First-principles data

perovskite LuGaO3 [Pnma] by r²SCAN -> elastic constant C$_{44}$ 93.5 GPa, elastic constant C$_{55}$ 85.1 GPa, elastic constant C$_{66}$ 132 GPa
CuSc2(P2O7)2 [P21/c] by r²SCAN -> elastic constant C$_{44}$ 30.2 GPa, elastic constant C$_{55}$ 29.3 GPa, elastic constant C$_{66}$ 47.1 GPa, elastic constant C$_{15}$ -18.4 GPa, elastic constant C$_{25}$ -10.7 GPa, elastic constant C$_{35}$ -9.9 GPa